{"compound": "AlPS4", "space_group": "P-1", "method": "r2SCAN+rVV10", "average QTAIM charge of Al [e]": 2.35, "average QTAIM charge of P [e]": 1.59, "average QTAIM charge of S [e]": -0.98}
{"compound": "tetragonal Ca2LaN", "space_group": "#129", "method": "r2SCAN+rVV10", "average QTAIM charge of N [e]": -1.88}
{"compound": "tetragonal PdPtCu6", "space_group": "#123", "method": "r2SCAN", "average QTAIM charge of Pd [e]": -0.39, "average QTAIM charge of Pt [e]": -0.69, "average QTAIM charge of Cu [e]": 0.18}
{"compound": "orthorhombic Sr3ZrF10", "space_group": "#63", "method": "r2SCAN", "average QTAIM charge of Sr [e]": 1.74, "average QTAIM charge of Zr [e]": 2.88, "average QTAIM charge of F [e]": -0.81}
{"compound": "Hg3BeSe4", "space_group": "I-42m", "method": "r2SCAN+rVV10", "average QTAIM charge of Hg [e]": 0.44, "average QTAIM charge of Be [e]": 1.63, "average QTAIM charge of Se [e]": -0.74}
{"compound": "ZrFeRu2C", "space_group": "P4/mmm", "method": "r2SCAN", "average QTAIM charge of Zr [e]": 1.69, "average QTAIM charge of Fe [e]": 0.26, "average QTAIM charge of Ru [e]": -0.40, "average QTAIM charge of C [e]": -1.16}
{"compound": "YCoC2", "space_group": "Amm2", "method": "r2SCAN", "average QTAIM charge of Y [e]": 1.88, "average QTAIM charge of Co [e]": 0.10, "average QTAIM charge of C [e]": -0.99}
{"compound": "rhombohedral NaBaY(BO3)2", "space_group": "#148", "method": "r2SCAN", "average QTAIM charge of Na [e]": 0.89, "average QTAIM charge of Ba [e]": 1.62, "average QTAIM charge of Y [e]": 2.28, "average QTAIM charge of B [e]": 2.40, "average QTAIM charge of O [e]": -1.60}
{"compound": "monoclinic FrY(CO3)2", "space_group": "#15", "method": "r2SCAN", "average QTAIM charge of Fr [e]": 0.92, "average QTAIM charge of Y [e]": 2.37, "average QTAIM charge of C [e]": 2.35, "average QTAIM charge of O [e]": -1.33}
{"compound": "tetragonal MgIr4Zn8", "space_group": "#139", "method": "r2SCAN", "average QTAIM charge of Mg [e]": 1.64, "average QTAIM charge of Ir [e]": -1.07, "average QTAIM charge of Zn [e]": 0.33}
{"compound": "hexagonal BaZn3In2O7", "space_group": "#186", "method": "r2SCAN", "average QTAIM charge of Ba [e]": 1.62, "average QTAIM charge of Zn [e]": 1.25, "average QTAIM charge of In [e]": 1.90, "average QTAIM charge of O [e]": -1.31}
{"compound": "monoclinic Y6P5F", "space_group": "#12", "method": "r2SCAN", "average QTAIM charge of Y [e]": 1.81, "average QTAIM charge of P [e]": -1.98, "average QTAIM charge of F [e]": -0.93}
{"compound": "Zr2CuGa3", "space_group": "P63/mmc", "method": "r2SCAN", "average QTAIM charge of Zr [e]": 1.13, "average QTAIM charge of Cu [e]": -0.53, "average QTAIM charge of Ga [e]": -0.58}
{"compound": "orthorhombic LuTc4Ge2", "space_group": "#65", "method": "r2SCAN", "average QTAIM charge of Lu [e]": 1.73, "average QTAIM charge of Tc [e]": -0.06, "average QTAIM charge of Ge [e]": -0.74}
{"compound": "tetragonal MgHfZrCu", "space_group": "#99", "method": "r2SCAN", "average QTAIM charge of Mg [e]": 1.18, "average QTAIM charge of Cu [e]": -1.64}
{"compound": "orthorhombic Tb3O2(SeO3)2Cl", "space_group": "#62", "method": "r2SCAN", "average QTAIM charge of Tb [e]": 2.23, "average QTAIM charge of Se [e]": 2.07, "average QTAIM charge of Cl [e]": -0.78, "average QTAIM charge of O [e]": -1.26}